crystal; space group; functional; magnetic moment [μB per atom]
Ba2OS; R-3m, no. 166; r2SCAN+rVV10; 0.0